{"formula": "Be16 Sc6 Si7", "sg": "P-6", "xc": "DFT-r2SCAN", "magnetic moment per formula unit [μB]": 0.00}